DFT results

Task: estimate the r²SCAN+rVV10 result for MnGeTe4 (space group P2/m).
Answer: unit cell volume 164.5 Å³ and number of formula units Z 1

Q: What does GGA-PBE give for CaBeF4 (space group Cmcm)?
A: The unit cell volume is 300.2 Å³ and the number of atoms in the cell is 24.